According to BEEF-vdW, Ag2Ga2STe3 (space group P3m1, trigonal) (on the lattice of In2Ga2STe3) has a mean density of states in a window of roughly ±0.2 eV centred on E_F of 0.747 states/eV per atom.